tetragonal V-Cu-Zn compound VCuZn2 (space group P4/mmm) was studied in N12 (remark: not the ground state), where its elastic constant C12 equals 87.40 GPa, its elastic constant C13 equals 98.05 GPa, its elastic constant C33 equals 146.0 GPa, its elastic constant C44 equals 92.71 GPa, its largest spin moment on one atom equals 0.779 μB and its Poisson's ratio (Hill average) equals 0.291.
Within PBEsol, cubic Co-Zn-Sn compound Co2ZnSn (space group Fm-3m) is found to have an elastic constant C12 of 169.4 GPa, an elastic constant C44 of 104.7 GPa, a largest spin moment on one atom of 0.192 μB and a Poisson's ratio (Hill average) of 0.383.